Calculated properties

Compound	Space group	Functional	Result
tetragonal PZT 50/50	#107	LAK	unit cell volume 281.5 Å³; number of atoms in the cell 20
FeB-type titanium monoboride	-	PET-OMat-S (machine-learned potential)	unit cell volume (Z = 4) 85.46 Å³; volume per atom 10.68 Å³
orthorhombic ZrCdTlKS<sub>4</sub>	#23	HSE06	unit cell volume (Z = 2) 421.0 Å³; volume per atom 26.31 Å³
orthorhombic diphosphorus trisulfide	#62	HSE06+D3(BJ)	unit cell volume 379.1 Å³; number of atoms in the cell 20
BaYLiSe3	Cmcm	r2SCAN	unit cell volume 638.8 Å³; number of formula units Z 4; volume per atom 26.62 Å³
orthorhombic CuSc<sub>2</sub>Sb	#38	r2SCAN	unit cell volume 166.0 Å³; number of formula units Z 2
monoclinic ClF·HF	#4	rev-vdW-DF2	unit cell volume (8 atoms) 116.6 Å³; volume per atom 14.57 Å³
Na4NiPtSe4	Cm	PBEsol	unit cell volume (20 atoms) 433.0 Å³